DFT results

Crystal  Space group  Functional  Bulk modulus [GPa]
Ca2FeGaO6  No. 14  r2SCAN+rVV10  187
InGa2AlO6  P-1  r²SCAN  170
TlSe-type KInS2  I4/mcm  r²SCAN  28
ZrTiAs  No. 139  r²SCAN  145
YbNi2Ge2  No. 139  r²SCAN  112
Y4Zr2C5N  Cm  PBEsol  166
La9ScMg2  No. 123  r²SCAN  28
Co3Ni  No. 59  r²SCAN  229
Mg3Cd4Se7  R3m  PET-MAD-S 1.6 (machine-learned potential)  48
Ca2RuIrSi2  No. 115  r²SCAN  82
TaMo5  P-3m1  PET-OMat-S (machine-learned potential)  241
Lu2ZnS4  No. 62  r²SCAN  74